| Crystal | Symmetry | Method | Result |
|---|---|---|---|
| palmierite-type barium orthophosphate | - | r²SCAN | Vzz at the P nucleus -0.90 ×10²¹ V/m²; phosphorus electric field gradient (EFG) asymmetry parameter 0.00 |
| Rb2Ni2PtS4 | Fmmm | r²SCAN | Vzz at the Rb nucleus -2.61 ×10²¹ V/m²; rubidium electric field gradient (EFG) asymmetry parameter 0.46; abs(CQ) for Rb 8.41 MHz; highest nuclear quadrupole resonance frequency of rubidium 4.35 MHz; Vzz at the Ni nucleus -12.8 ×10²¹ V/m²; nickel electric field gradient (EFG) asymmetry parameter 0.34 |
| HfMnAu₆ | C2/m, monoclinic | r²SCAN | Vzz at the Hf nucleus 6.33 ×10²¹ V/m²; hafnium electric field gradient (EFG) asymmetry parameter 0.56; abs(CQ) for Hf 516 MHz; highest nuclear quadrupole resonance frequency of hafnium 107 MHz; Vzz at the Mn nucleus 0.52 ×10²¹ V/m²; manganese electric field gradient (EFG) asymmetry parameter 0.11 |
| TlPSeS₂ | Immm, orthorhombic | r2SCAN+rVV10 | Vzz at the Tl nucleus -3.65 ×10²¹ V/m²; thallium electric field gradient (EFG) asymmetry parameter 0.36; Vzz at the P nucleus -3.83 ×10²¹ V/m²; phosphorus electric field gradient (EFG) asymmetry parameter 0.59; Vzz at the Se nucleus -45.7 ×10²¹ V/m²; selenium electric field gradient (EFG) asymmetry parameter 0.55 |
| RaCo(SO₄)₂ | P1̄, triclinic | r2SCAN+U | Vzz at the Ra nucleus -32.4 ×10²¹ V/m²; radium electric field gradient (EFG) asymmetry parameter 0.47; Vzz at the Co nucleus 8.91 ×10²¹ V/m²; cobalt electric field gradient (EFG) asymmetry parameter 0.61; abs(CQ) for Co 90.5 MHz; highest nuclear quadrupole resonance frequency of cobalt 18.6 MHz |
| AmReH9 | P63/mmc | r²SCAN | Vzz at the Re nucleus 4.13 ×10²¹ V/m²; rhenium electric field gradient (EFG) asymmetry parameter 0.00; abs(CQ) for Re 194 MHz; highest nuclear quadrupole resonance frequency of rhenium 58.1 MHz |
| Ag₅Zn₂Ga₄ | C2/m, monoclinic | r²SCAN | Vzz at the Zn nucleus -2.98 ×10²¹ V/m²; zinc electric field gradient (EFG) asymmetry parameter 0.87; abs(CQ) for Zn 8.80 MHz; highest nuclear quadrupole resonance frequency of zinc 2.38 MHz |
| La₃MnIn₃Ge₂ | P6̄2m, hexagonal | r²SCAN | Vzz at the Ge nucleus -12.4 ×10²¹ V/m²; germanium electric field gradient (EFG) asymmetry parameter 0.00; abs(CQ) for Ge 58.7 MHz; highest nuclear quadrupole resonance frequency of germanium 9.79 MHz |
| Cs₆Au₂OBr₂ | C2/m, monoclinic | r2SCAN+rVV10 | Vzz at the O nucleus -0.91 ×10²¹ V/m²; oxygen electric field gradient (EFG) asymmetry parameter 0.08; abs(CQ) for O 0.565 MHz; highest nuclear quadrupole resonance frequency of oxygen 0.169 MHz; Vzz at the Br nucleus 1.25 ×10²¹ V/m²; bromine electric field gradient (EFG) asymmetry parameter 0.33 |
| Ti₄V₂Ge₃C₃ | C2/c, monoclinic | r²SCAN | Vzz at the V nucleus -0.78 ×10²¹ V/m²; vanadium electric field gradient (EFG) asymmetry parameter 0.81; abs(CQ) for V 0.978 MHz; highest nuclear quadrupole resonance frequency of vanadium 0.195 MHz |
| C10H28Cl4P4Si | P-1 | r2SCAN+rVV10 | Vzz at the Si nucleus -4.18 ×10²¹ V/m²; silicon electric field gradient (EFG) asymmetry parameter 0.07 |
| KZnCrTe₃ | P2₁/m, monoclinic | r2SCAN+rVV10 | Vzz at the K nucleus -0.41 ×10²¹ V/m²; potassium electric field gradient (EFG) asymmetry parameter 0.98; abs(CQ) for K 0.603 MHz; highest nuclear quadrupole resonance frequency of potassium 0.346 MHz; Vzz at the Zn nucleus -2.47 ×10²¹ V/m²; zinc electric field gradient (EFG) asymmetry parameter 0.04 |
| HfIr₂Al₃ | Pmc2₁, orthorhombic | r²SCAN | Vzz at the Hf nucleus 11.5 ×10²¹ V/m²; abs(CQ) for Hf 935 MHz; highest nuclear quadrupole resonance frequency of hafnium 192 MHz |
| Mg₄ZrN₄ | P1̄, triclinic | r²SCAN | Vzz at the Zr nucleus -13.3 ×10²¹ V/m²; zirconium electric field gradient (EFG) asymmetry parameter 0.53; abs(CQ) for Zr 56.6 MHz; highest nuclear quadrupole resonance frequency of zirconium 16.2 MHz |
| Ni₃PtGa₂ | Cmmm, orthorhombic | r²SCAN | Vzz at the Ga nucleus -1.43 ×10²¹ V/m²; gallium electric field gradient (EFG) asymmetry parameter 0.23; abs(CQ) for Ga 5.91 MHz; highest nuclear quadrupole resonance frequency of gallium 2.98 MHz |
| NaAcOsO₆ | P312, trigonal | r²SCAN | Vzz at the Na nucleus 0.43 ×10²¹ V/m²; sodium electric field gradient (EFG) asymmetry parameter 0.00; abs(CQ) for Na 1.08 MHz; highest nuclear quadrupole resonance frequency of sodium 0.541 MHz; Vzz at the Ac nucleus -6.30 ×10²¹ V/m²; actinium electric field gradient (EFG) asymmetry parameter 0.00 |
| Nb₁₂Sn₃Bi | Pmmm, orthorhombic | r²SCAN | Vzz at the Bi nucleus -3.54 ×10²¹ V/m²; bismuth electric field gradient (EFG) asymmetry parameter 0.90; abs(CQ) for Bi 36.1 MHz; highest nuclear quadrupole resonance frequency of bismuth 5.60 MHz |
| Mg2Co2Si | P4/mbm | r²SCAN | Vzz at the Mg nucleus 1.91 ×10²¹ V/m²; magnesium electric field gradient (EFG) asymmetry parameter 0.19; abs(CQ) for Mg 9.18 MHz; highest nuclear quadrupole resonance frequency of magnesium 2.73 MHz; Vzz at the Co nucleus 5.30 ×10²¹ V/m²; cobalt electric field gradient (EFG) asymmetry parameter 0.44 |
| Ti₅Pt₆Al | Cmmm, orthorhombic | r²SCAN | Vzz at the Al nucleus 0.80 ×10²¹ V/m²; aluminum electric field gradient (EFG) asymmetry parameter 0.27; abs(CQ) for Al 2.83 MHz; highest nuclear quadrupole resonance frequency of aluminum 0.837 MHz |
| Cu₂PdGe | Fmmm, orthorhombic | r²SCAN | Vzz at the Pd nucleus -6.65 ×10²¹ V/m²; palladium electric field gradient (EFG) asymmetry parameter 0.44; abs(CQ) for Pd 106 MHz; highest nuclear quadrupole resonance frequency of palladium 30.7 MHz; Vzz at the Ge nucleus -2.95 ×10²¹ V/m²; germanium electric field gradient (EFG) asymmetry parameter 0.82 |
| C₇H₁₀NO₆P | P1̄, triclinic | r2SCAN+rVV10 | Vzz at the P nucleus -3.76 ×10²¹ V/m²; phosphorus electric field gradient (EFG) asymmetry parameter 0.94; Vzz at the N nucleus 3.13 ×10²¹ V/m²; nitrogen electric field gradient (EFG) asymmetry parameter 0.11; abs(CQ) for N 1.55 MHz; highest nuclear quadrupole resonance frequency of nitrogen 1.20 MHz |
| Tl₆MoBr₁₂ | P1̄, triclinic | r2SCAN+rVV10 | Vzz at the Mo nucleus 6.52 ×10²¹ V/m²; molybdenum electric field gradient (EFG) asymmetry parameter 0.61; abs(CQ) for Mo 3.47 MHz; highest nuclear quadrupole resonance frequency of molybdenum 0.978 MHz |
| HfZrCo | Fddd | r²SCAN | Vzz at the Hf nucleus -20.3 ×10²¹ V/m²; hafnium electric field gradient (EFG) asymmetry parameter 0.98; abs(CQ) for Hf 1658 MHz; highest nuclear quadrupole resonance frequency of hafnium 318 MHz; Vzz at the Zr nucleus -7.29 ×10²¹ V/m²; zirconium electric field gradient (EFG) asymmetry parameter 0.74 |
| Mg2RhAu | P4/mmm | r²SCAN | Vzz at the Mg nucleus 0.39 ×10²¹ V/m²; magnesium electric field gradient (EFG) asymmetry parameter 0.00; abs(CQ) for Mg 1.90 MHz; highest nuclear quadrupole resonance frequency of magnesium 0.569 MHz; Vzz at the Rh nucleus 1.46 ×10²¹ V/m²; rhodium electric field gradient (EFG) asymmetry parameter 0.00 |
| MgRhAl₃ | Pnma, orthorhombic | r²SCAN | Vzz at the Mg nucleus 1.11 ×10²¹ V/m²; magnesium electric field gradient (EFG) asymmetry parameter 0.19; abs(CQ) for Mg 5.35 MHz; highest nuclear quadrupole resonance frequency of magnesium 1.59 MHz; Vzz at the Rh nucleus -6.51 ×10²¹ V/m²; rhodium electric field gradient (EFG) asymmetry parameter 0.68 |
| BaAg₂InGe | Imm2, orthorhombic | r²SCAN | Vzz at the Ba nucleus -5.22 ×10²¹ V/m²; barium electric field gradient (EFG) asymmetry parameter 0.47; abs(CQ) for Ba 29.8 MHz; highest nuclear quadrupole resonance frequency of barium 15.5 MHz; Vzz at the In nucleus -6.10 ×10²¹ V/m²; indium electric field gradient (EFG) asymmetry parameter 0.37 |
| Zr2PdC | Cmcm | r²SCAN | Vzz at the Pd nucleus 11.2 ×10²¹ V/m²; palladium electric field gradient (EFG) asymmetry parameter 0.62; abs(CQ) for Pd 179 MHz; highest nuclear quadrupole resonance frequency of palladium 50.4 MHz; Vzz at the C nucleus 0.45 ×10²¹ V/m²; carbon electric field gradient (EFG) asymmetry parameter 0.30 |
| ScAgGa₆ | Cmmm, orthorhombic | r²SCAN | Vzz at the Sc nucleus 1.21 ×10²¹ V/m²; scandium electric field gradient (EFG) asymmetry parameter 0.07; abs(CQ) for Sc 6.45 MHz; highest nuclear quadrupole resonance frequency of scandium 1.38 MHz; Vzz at the Ag nucleus 8.46 ×10²¹ V/m²; silver electric field gradient (EFG) asymmetry parameter 0.14 |
| Ti₁₂CuGa₃ | P4/mmm, tetragonal | r²SCAN | Vzz at the Cu nucleus 0.26 ×10²¹ V/m²; copper electric field gradient (EFG) asymmetry parameter 0.23; abs(CQ) for Cu 1.36 MHz; highest nuclear quadrupole resonance frequency of copper 0.684 MHz |
| FeVSe₂ | P2₁/c, monoclinic | r2SCAN+rVV10 | Vzz at the Fe nucleus 5.37 ×10²¹ V/m²; iron electric field gradient (EFG) asymmetry parameter 0.43; Vzz at the V nucleus -4.03 ×10²¹ V/m²; vanadium electric field gradient (EFG) asymmetry parameter 0.90; abs(CQ) for V 5.07 MHz; highest nuclear quadrupole resonance frequency of vanadium 0.992 MHz |
| Ba₂SrCu₃O₆ | P4/mmm, tetragonal | r2SCAN+U | Vzz at the Ba nucleus 5.72 ×10²¹ V/m²; barium electric field gradient (EFG) asymmetry parameter 0.00; abs(CQ) for Ba 32.6 MHz; highest nuclear quadrupole resonance frequency of barium 16.3 MHz; Vzz at the Sr nucleus -7.26 ×10²¹ V/m²; strontium electric field gradient (EFG) asymmetry parameter 0.00 |
| Ba₂In₆Sn₃ | P6̄2m, hexagonal | r²SCAN | Vzz at the Ba nucleus -3.52 ×10²¹ V/m²; barium electric field gradient (EFG) asymmetry parameter 0.00; abs(CQ) for Ba 20.1 MHz; highest nuclear quadrupole resonance frequency of barium 10.0 MHz; Vzz at the Sn nucleus 11.2 ×10²¹ V/m²; tin electric field gradient (EFG) asymmetry parameter 0.89 |